formula, space group, system, theory, remark, result
SrInF5, C2/c, electrons, HSE06 + SOC, -, (S²σ/τ)_max at T = 300 K 3.2 ×10¹⁰ W/(m K² s); (S²σ/τ)_max at T = 600 K 8.9 ×10¹⁰ W/(m K² s); (S²σ/τ)_max at T = 900 K 16 ×10¹⁰ W/(m K² s)
monoclinic YSbSe₃, P2₁/m, -, r2SCAN+rVV10, -, effective electron mass in the b direction 0.27 mₑ; electron effective mass along a 0.66 mₑ; m_e* (⊥ ab) 26 mₑ
tetragonal PdIn₂, I4/mcm, "+1.6% equibiaxial strain in (100), other strain components zero", DFT (PBEsol), without LO-TO splitting, maximum zone-center phonon frequency (no LO-TO splitting) 190 cm^-1
orthorhombic Y₆PtS₄, Cmcm, -, r2SCAN meta-GGA, -, formation energy from the elements -1.94 eV/atom
monoclinic LaFeSi₂, P2₁/m, -, r2SCAN meta-GGA, -, elastic tensor component C11 187 GPa; elastic tensor component C12 65.6 GPa; elastic tensor component C13 47.1 GPa; elastic tensor component C22 163 GPa; elastic tensor component C23 58.9 GPa; elastic tensor component C33 160 GPa
tetragonal LiAsN₂, I4̄2d, (114) slab, r2SCAN meta-GGA, may be polar, surface energy γ 1.49 J/m^2
orthorhombic Co₅GaC₂, Immm, +1% isotropic strain within the (001) plane, optPBE-vdW, -, average DOS within approximately ±0.4 eV of the Fermi level 0.858 states/eV per atom; largest on-site spin moment 0.810 μ_B
trigonal Hf₂VNbN₄, P3m1, -, r2SCAN meta-GGA, -, ρ_calc 10.87 g/cm³; ⟨d_NN⟩ 2.183 Å; cell parameter a 3.019 Å; c 10.78 Å; ⟨d⟩ from the V site to its 6 NNs 2.145 Å
triclinic ordered Ga₁.₅Al₀.₅O₃, P1̄, -, r2SCAN meta-GGA, -, per cent change in a-axis length for a unit-cell volume change of 1 per cent 0.31; axial strain ε_b (%) at a volume strain of 1% 0.41; percent c-axis strain at 1% volumetric strain 0.28
FePd5Sb, P4/mmm, -1.5% uniaxial strain along [110], r2SCAN meta-GGA, -, average DOS within approximately ±0.4 eV of the Fermi level 0.387 states/eV per atom; largest on-site spin moment 3.562 μ_B
YWN3, R3c, -, r2SCAN meta-GGA, -, high-frequency dielectric constant 10.8; ionic permittivity 53.5; index of refraction (n) 3.29; birefringence 0.443; sub-gap reflectivity R 0.285; electronic polarisability 11.2 Å³ per formula unit
ScAlO3 perovskite, Pnma, -, r2SCAN meta-GGA, -, avg. Bader charge (Sc) 2.10 e; avg. Bader charge (Al) 2.59 e; avg. Bader charge (O) -1.56 e
cubic Ho₂(CO₃)₃, I2₁3, -, r2SCAN meta-GGA, -, formation energy from the elements -2.45 eV/atom
Ta₂C (0001)/MgS (100) Schottky contact, -, -, r2SCAN+rVV10 with HSE06 band edges, this method failed a lab check: a barrier's change between two metals on one substrate, Φ_Bn 0.22 eV; Φ_Bp 3.61 eV
rhombohedral YMn₂Si, R3m, "(112̄0) slab, 11.5 Å slab", vdW-DF2, doubtful: it includes the strain energy of another functional's geometry, surface energy γ 1.55 J/m^2
alpha-quartz silica, -, zirconium–arsenic defect pair (Zr_Si–As_Si), HSE06 hybrid DFT, the host may rearrange around As_Si–Zr_Si(-1), spin magnetic moment in the -1 charge state 0 μ_B
ZnP₂ (001) with a SrO (100) overlayer, -, -, r2SCAN+rVV10, -, W_sep 0.793 J/m^2; shortest film–substrate distance 2.04 Å; interfacial dipole energy -2.49 eV
tetragonal ScHf₂Ga₂, P4/mbm, -, r2SCAN meta-GGA, "metallic, and in good metals electrons carry most of the heat", B/G 1.56; v_l 4.80 km s⁻¹; transverse acoustic velocity 2.82 km s⁻¹; Debye velocity 3.13 km s⁻¹; T_Debye 346 K; minimum lattice thermal conductivity κ_min 0.80 W/(m K)
monoclinic KGaTe₂, C2/c, -, r2SCAN+rVV10, -, avg. Bader charge (K) 0.82 e; avg. Bader charge (Ga) 0.72 e; avg. Bader charge (Te) -0.77 e
orthorhombic V₂Ni₃Ga, Cmmm, -, r2SCAN meta-GGA, -, unscreened free-carrier plasma energy ħω_p 3.87 eV; unscreened plasma energy (minimum over polarisation directions) 2.80 eV; lowest plasmon energy 15.88 eV; solar-weighted absorptance of an optically thick sample 42 %; daylight transmittance of a 10 nm film 16 %; hyperbolic bandwidth 0.00 eV
rhombohedral SrNi₂Rh, R3̄m, -, r2SCAN meta-GGA, -, NN Ni–Rh separation 2.42 Å; NN Sr–Ni separation 2.85 Å
tetragonal Fe₅Co, P4/mmm, -, r2SCAN meta-GGA, -, shear modulus 82.2 GPa; Young's modulus E 215 GPa; Poisson's ratio 0.31; ρ_calc 8.09 g/cm³; A_U 1.1
orthorhombic HfFeSi₂, Pnma, -, r2SCAN meta-GGA, -, mean atomic volume 13.9 Å^3/atom
Aurivillius-phase Bi₂W₂O₉, Pbcn, bismuth on the tungsten site (Bi_W), r2SCAN with HSE06 band edges, -, zero-phonon transition energy for electron capture by the q = 0 defect 2.86 eV; structural relaxation energy after a defect of charge 0 captures an electron 1.18 eV; average phonon energy for electron capture in charge state 0 55 meV; lower limit on the Huang–Rhys factor for electron capture by a center of charge 0 21.3; classical activation energy for non-radiative electron capture by a centre of charge 0 0.60 eV; vertical emission energy for radiative electron capture by the 0 state 1.69 eV